First-principles data

Calculations on Ga5RhU (P4/mmm) with DFT (PBEsol) yield a unit-cell volume (Z = 1) of 121.4 Å³.
With DFT-LDA, we obtain for BiSbSe3 (R3m) a unit-cell volume (hexagonal axes, 15 atoms) of 396.1 Å³.
With r²SCAN+D3(BJ), we obtain for Sn3VSSe7 (P3m1) a unit-cell volume of 293.0 Å³ and a number of atoms in the cell of 12.
With SevenNet-l3i5 (machine-learned potential), we obtain for Al7P6Sb (R3m) a unit-cell volume (hexagonal axes, Z = 3) of 921.1 Å³ and a volume per atom of 21.93 Å³.